Simulation summary

At the r2SCAN level, Fe2Pd7 (space group Fmmm) shows a ΔE_hull of 0.0 meV per atom, a cohesive energy of 4.38 eV per atom, a density of states at the Fermi level of 0.51 per eV per atom, a bare linear specific-heat coefficient γb of 10.71 mJ/(mol K²) and a density ρ of 10.9 g/cm³. According to r2SCAN, Ta2VCo9 (space group P4/mmm) has a ΔE_hull of 33 meV per atom, a cohesive energy of 5.33 eV per atom, a density of states at the Fermi level of 0.56 per eV per atom, a bare linear specific-heat coefficient γb of 15.7 mJ/(mol K²), a density ρ of 11.32 g/cm³ and a heat of formation with spin-orbit effects included of -0.070 eV per atom. According to r2SCAN, ZrNiRh2 (space group P4/mmm) has a ΔE_hull of 0.0 meV per atom, a cohesive energy of 5.95 eV per atom, a density of states at the Fermi level of 0.69 per eV per atom, a bare linear specific-heat coefficient γb of 6.52 mJ/(mol K²) and a density ρ of 10.17 g/cm³. At the r2SCAN level, Hf5Co6Zn (space group Immm) shows a ΔE_hull of 10 meV per atom, a cohesive energy of 5.48 eV per atom, a density of states at the Fermi level of 0.32 per eV per atom, a bare linear specific-heat coefficient γb of 9.0 mJ/(mol K²), a density ρ of 12 g/cm³ and a heat of formation with spin-orbit effects included of -0.357 eV per atom. According to r2SCAN, Al3Pd2La5 (space group Cmcm, #63) has a ΔE_hull of 29 meV per atom, a cohesive energy of 4.45 eV per atom, a density of states at the Fermi level of 0.76 per eV per atom, a bare linear specific-heat coefficient γb of 17.8 mJ/(mol K²) and a density ρ of 6.03 g/cm³. According to r2SCAN, In5AuCa6 (space group Cmmm, #65) has a ΔE_hull of 24 meV per atom, a cohesive energy of 2.93 eV per atom, a density of states at the Fermi level of 0.48 per eV per atom, a bare linear specific-heat coefficient γb of 13.4 mJ/(mol K²), a density ρ of 5.10 g/cm³ and a heat of formation with spin-orbit effects included of -0.609 eV per atom. According to r2SCAN, Ga2Au3Ag2 (space group C2/m, #12) has a ΔE_hull of 50 meV per atom, a cohesive energy of 3.20 eV per atom, a density of states at the Fermi level of 0.26 per eV per atom, a bare linear specific-heat coefficient γb of 4.27 mJ/(mol K²), a density ρ of 12.89 g/cm³ and a heat of formation with spin-orbit effects included of -0.108 eV per atom. At the r2SCAN+rVV10 level, Pa2ScRb3Te6 (space group C2/m, #12) shows a ΔE_hull of 26 meV per atom, a cohesive energy of 4.19 eV per atom, a density of states at the Fermi level of 0.57 per eV per atom, a bare linear specific-heat coefficient γb of 16.1 mJ/(mol K²), a density ρ of 5.89 g/cm³ and a heat of formation with spin-orbit effects included of -1.227 eV per atom. At the r2SCAN+rVV10 level, YCBr (space group C2/m) shows a ΔE_hull of 0.0 meV per atom, a cohesive energy of 5.82 eV per atom, a density of states at the Fermi level of 0.24 per eV per atom, a bare linear specific-heat coefficient γb of 1.71 mJ/(mol K²) and a density ρ of 4.67 g/cm³. At the r2SCAN level, Sn4Pt3Ir (space group P2/m, #10) shows a ΔE_hull of 0.0 meV per atom, a cohesive energy of 5.18 eV per atom, a density of states at the Fermi level of 0.39 per eV per atom, a bare linear specific-heat coefficient γb of 7.36 mJ/(mol K²), a density ρ of 12.95 g/cm³ and a heat of formation with spin-orbit effects included of -0.496 eV per atom. According to r2SCAN, PdIr4La6 (space group I-42m, #121) has a ΔE_hull of 80 meV per atom, a cohesive energy of 5.82 eV per atom, a density of states at the Fermi level of 0.57 per eV per atom, a bare linear specific-heat coefficient γb of 14.6 mJ/(mol K²), a density ρ of 10.03 g/cm³ and a heat of formation with spin-orbit effects included of -0.684 eV per atom. At the r2SCAN level, RuGd2B6 (space group Pbam, #55) shows a ΔE_hull of 0.0 meV per atom, a cohesive energy of 6.38 eV per atom, a density of states at the Fermi level of 0.07 per eV per atom, a bare linear specific-heat coefficient γb of 1.35 mJ/(mol K²) and a density ρ of 8.10 g/cm³. At the r2SCAN level, PtSi2 (space group Fm-3m, #225) shows a ΔE_hull of 31 meV per atom, a cohesive energy of 5.43 eV per atom, a density of states at the Fermi level of 0.25 per eV per atom, a bare linear specific-heat coefficient γb of 1.74 mJ/(mol K²), a density ρ of 8.71 g/cm³ and a heat of formation with spin-orbit effects included of -0.434 eV per atom. According to r2SCAN, Ga4In9Sc11 (space group Cmmm, #65) has a ΔE_hull of 39 meV per atom, a cohesive energy of 3.77 eV per atom, a density of states at the Fermi level of 0.40 per eV per atom, a bare linear specific-heat coefficient γb of 22.8 mJ/(mol K²) and a density ρ of 5.90 g/cm³. According to r2SCAN, Au6NbTi (space group C2/m, #12) has a ΔE_hull of 83 meV per atom, a cohesive energy of 4.13 eV per atom, a density of states at the Fermi level of 0.51 per eV per atom, a bare linear specific-heat coefficient γb of 9.60 mJ/(mol K²), a density ρ of 15.94 g/cm³ and a heat of formation with spin-orbit effects included of -0.203 eV per atom. At the r2SCAN level, Ga2Zn2Ba (space group I4/mmm, #139) shows a ΔE_hull of 20 meV per atom, a cohesive energy of 2.52 eV per atom, a density of states at the Fermi level of 0.39 per eV per atom, a bare linear specific-heat coefficient γb of 4.55 mJ/(mol K²) and a density ρ of 6.18 g/cm³. According to r2SCAN, Zn2PtSr3 (space group Pnma, #62) has a ΔE_hull of 7 meV per atom, a cohesive energy of 2.82 eV per atom, a density of states at the Fermi level of 0.67 per eV per atom, a bare linear specific-heat coefficient γb of 9.42 mJ/(mol K²), a density ρ of 5.33 g/cm³ and a heat of formation with spin-orbit effects included of -0.471 eV per atom. At the r2SCAN level, Au6PtPd2 (space group C2/m, #12) shows a ΔE_hull of 61 meV per atom, a cohesive energy of 3.85 eV per atom, a density of states at the Fermi level of 0.32 per eV per atom, a bare linear specific-heat coefficient γb of 6.84 mJ/(mol K²), a density ρ of 17.45 g/cm³ and a heat of formation with spin-orbit effects included of -0.028 eV per atom. At the r2SCAN level, IrZr8 (space group I4/mmm, #139) shows a ΔE_hull of 124 meV per atom, a cohesive energy of 5.98 eV per atom, a density of states at the Fermi level of 1.37 per eV per atom, a bare linear specific-heat coefficient γb of 29.16 mJ/(mol K²), a density ρ of 7.87 g/cm³ and a heat of formation with spin-orbit effects included of -0.130 eV per atom. At the r2SCAN level, PdMg3Sr (space group Pm-3m, #221) shows a ΔE_hull of 73 meV per atom, a cohesive energy of 2.50 eV per atom, a density of states at the Fermi level of 0.61 per eV per atom, a bare linear specific-heat coefficient γb of 7.20 mJ/(mol K²) and a density ρ of 3.33 g/cm³. According to r2SCAN, Sn2PtAc (space group Cmcm, #63) has a ΔE_hull of 0.0 meV per atom, a cohesive energy of 4.87 eV per atom, a density of states at the Fermi level of 0.38 per eV per atom, a bare linear specific-heat coefficient γb of 3.60 mJ/(mol K²), a density ρ of 10.31 g/cm³ and a heat of formation with spin-orbit effects included of -0.926 eV per atom. According to r2SCAN, SnMo3N (space group Pm-3m, #221) has a ΔE_hull of 131 meV per atom, a cohesive energy of 5.08 eV per atom, a density of states at the Fermi level of 0.53 per eV per atom, a bare linear specific-heat coefficient γb of 6.25 mJ/(mol K²), a density ρ of 9.67 g/cm³ and a heat of formation with spin-orbit effects included of -0.085 eV per atom. According to r2SCAN, InIr2B (space group Imm2, #44) has a ΔE_hull of 83 meV per atom, a cohesive energy of 5.92 eV per atom, a density of states at the Fermi level of 0.33 per eV per atom, a bare linear specific-heat coefficient γb of 3.08 mJ/(mol K²), a density ρ of 14.94 g/cm³ and a heat of formation with spin-orbit effects included of -0.189 eV per atom. At the r2SCAN+rVV10 level, ZnY6Sb2 (space group P-62m, #189) shows a ΔE_hull of 0.0 meV per atom, a cohesive energy of 4.47 eV per atom, a density of states at the Fermi level of 0.38 per eV per atom, a bare linear specific-heat coefficient γb of 8.10 mJ/(mol K²), a density ρ of 5.62 g/cm³ and a heat of formation with spin-orbit effects included of -0.764 eV per atom.